beryllium telluride (F4̄3m, no. 216) was studied in diffusion Monte Carlo on cohesion (with LDA's fixed nodes), where its DMC cohesive energy equals 3.43 eV atom⁻¹. Experiment gives it a cohesive energy of 661 kJ/mol (heats of formation).
Ba2Te3 (P-1) was studied in diffusion Monte Carlo on cohesion (with LDA's fixed nodes), where its DMC cohesive energy equals 3.83 eV atom⁻¹.
Within diffusion Monte Carlo on cohesion (with LDA's fixed nodes), beta-tellurium trioxide is found to have a DMC cohesive energy of 3.27 eV atom⁻¹.
scandium(III) sulfide (R3̄c, no. 167) was studied in diffusion Monte Carlo on cohesion (with LDA's fixed nodes), where its DMC cohesive energy equals 5.36 eV atom⁻¹. As measured, Sc2S3 (Fddd) has a cohesive energy of 5.71 eV per atom (heats of formation).